Calculations on trigonal HgCdZnS$_{3}$HCl (space group No. 156) with HSE06+D3 yield a conventional cell volume of 164.2 Å³, a number of formula units Z of 1 and a volume per atom of 20.53 Å³.
With r2SCAN+D3(BJ)-ATM, we obtain for cinnabar-type HgSe (space group No. 154) a conventional cell volume (Z = 3) of 160.5 Å³ and a volume per atom of 26.75 Å³.
With HSE06, we obtain for CoRh2In (space group Fm-3m) a conventional cell volume (16 atoms) of 238.8 Å³ and a volume per atom of 14.93 Å³.
Calculations on K3Li2Nb5O15 (space group P4/mbm) with r²SCAN yield a conventional cell volume of 638.1 Å³ and a number of atoms in the cell of 50.
With PET-OMat-S (machine-learned potential), we obtain for hexagonal Nb$_{3}$MnSi$_{2}$Sn$_{2}$ (space group No. 187) a conventional cell volume of 296.6 Å³ and a number of atoms in the cell of 16.
Calculations on orthorhombic MoTa$_{3}$B$_{4}$ (space group No. 25) with PBE yield a conventional cell volume of 88.88 Å³ and a number of atoms in the cell of 8.
With PBEsol, we obtain for FeSi-type RuSi (space group P213) a conventional cell volume (Z = 4) of 103.5 Å³.
With MACE-MPA-0 (machine-learned potential), we obtain for hexagonal Zn$_{2}$CdO$_{3}$ (space group No. 186) a conventional cell volume (Z = 2) of 166.0 Å³.